Task: estimate the PET-MAD-S 1.6 (machine-learned potential) result for NbRh2Al (Fm-3m).
Answer: unit cell volume 239.6 Å³, number of formula units Z 4 and volume per atom 14.98 Å³

Task: estimate the r2SCAN result for InC (P63/mmc).
Answer: unit cell volume 65.04 Å³ and number of atoms in the cell 4

Task: estimate the PBEsol result for MgBeZn2O4 (I-42m).
Answer: unit cell volume 165.9 Å³ and number of formula units Z 2

Q: What does LDA give for Mg3Zn5O8 (Pm)?
A: The unit cell volume is 183.3 Å³ and the number of atoms in the cell is 16.

Q: What does PBE give for MgZnO2 (Cm)?
A: The unit cell volume is 195.9 Å³, the number of formula units Z is 4 and the volume per atom is 12.24 Å³.

Task: estimate the r2SCAN result for Ni6CoSi7 (P4/mmm).
Answer: unit cell volume (14 atoms) 152.0 Å³ and volume per atom 10.86 Å³

Q: What does PBEsol give for Sn4SSe2Te (Pmm2)?
A: The unit cell volume is 214.6 Å³ and the number of atoms in the cell is 8.

Q: What does OFR2 give for Ti2BiAs (P63/mmc)?
A: The unit cell volume is 156.3 Å³ and the number of atoms in the cell is 8.

Q: What does PBEsol give for CdSnO3 (R32)?
A: The unit cell volume (hexagonal axes) is 388.9 Å³ and the number of formula units Z is 6.

Q: What does Stillinger-Weber (force field) give for Cd3Zn5S5Se3 (Cm)?
A: The unit cell volume is 727.0 Å³ and the number of formula units Z is 2.

Task: estimate the r2SCAN result for VO (C2/m).
Answer: unit cell volume 203.8 Å³ and number of formula units Z 10

Task: estimate the r2SCAN result for Hf2TiVO8 (Cm).
Answer: unit cell volume (24 atoms) 314.0 Å³ and volume per atom 13.09 Å³

Task: estimate the r2SCAN result for CsLaPb2O6 (P4/mmm).
Answer: unit cell volume 156.6 Å³ and number of atoms in the cell 10

Q: What does r2SCAN give for Sc4Rh2PtSn (R-3m)?
A: The unit cell volume (hexagonal axes) is 439.4 Å³, the number of formula units Z is 3 and the volume per atom is 18.31 Å³.

Q: What does r2SCAN give for Y2ZrN3 (P-3m1)?
A: The unit cell volume (Z = 1) is 81.60 Å³ and the volume per atom is 13.60 Å³.

Q: What does r2SCAN give for MnPd8 (I4/mmm)?
A: The unit cell volume (Z = 2) is 268.2 Å³ and the volume per atom is 14.90 Å³.

Task: estimate the HISS result for Au8Zn2Tl (C2/m).
Answer: unit cell volume (Z = 2) 397.0 Å³ and volume per atom 18.05 Å³

Task: estimate the PBEsol result for Ge3Pb3C4 (R3m).
Answer: unit cell volume (hexagonal axes) 514.9 Å³ and number of formula units Z 3

Task: estimate the LDA result for Sr3BiO6 (R-3).
Answer: unit cell volume (hexagonal axes) 482.3 Å³ and number of atoms in the cell 30

Q: What does r²SCAN+D3(BJ) give for Zr2S3Se (P3m1)?
A: The unit cell volume is 139.9 Å³ and the number of formula units Z is 1.

Task: estimate the r2SCAN result for MgPtAl3 (P21/m).
Answer: unit cell volume (10 atoms) 176.7 Å³

Q: What does r²SCAN+D3(BJ)-ATM give for K5CuSb2 (R-3m)?
A: The unit cell volume (hexagonal axes) is 836.0 Å³ and the number of atoms in the cell is 24.

Task: estimate the PBEsol result for MgAg3 (P63/mmc).
Answer: unit cell volume 135.8 Å³ and number of atoms in the cell 8

Q: What does r2SCAN give for Y3ScO6 (R-3)?
A: The unit cell volume (hexagonal axes) is 846.0 Å³, the number of atoms in the cell is 60 and the volume per atom is 14.10 Å³.